DFT results

Ti3SiO8 (space group No. 12); rigid-ion Morse (force field); unit-cell volume: 237.9 Å³; number of atoms in the cell: 24
LiSiB (space group No. 186); DFT-r2SCAN; unit-cell volume (Z = 2): 62.04 Å³
Sm3WO6(BO3) (space group No. 173); r2SCAN+rVV10; unit-cell volume (Z = 2): 345.8 Å³; volume per atom: 12.35 Å³
beta-SiC; DFT-PBEsol; unit-cell volume (Z = 4): 82.80 Å³; volume per atom: 10.35 Å³
SbAl3N4 (space group No. 8); DFT-PBEsol; unit-cell volume: 226.5 Å³; number of formula units Z: 2; volume per atom: 14.16 Å³
CaCuSn (space group No. 129); DFT-PBEsol; unit-cell volume (Z = 2): 135.4 Å³
InVO4 (space group No. 141); DFT-r2SCAN; unit-cell volume (Z = 4): 293.3 Å³
InN; PET-OMat (a learned potential that was trained on PBE), at its own relaxed structure and not DFT's; unit-cell volume: 64.36 Å³; number of formula units Z: 2
Sc2O3 (space group C2/m); DFT-PBEsol; unit-cell volume: 238.4 Å³; number of formula units Z: 4
Cs2Hg2Br2I3Cl (space group No. 6); DFT-PBEsol; unit-cell volume (10 atoms): 432.1 Å³
Co3MnSe4 (space group No. 8); r2SCAN+rVV10; unit-cell volume (Z = 4): 656.6 Å³
ordered InP0.8Sb0.2 (space group No. 82); DFT-r2SCAN; unit-cell volume (20 atoms): 548.1 Å³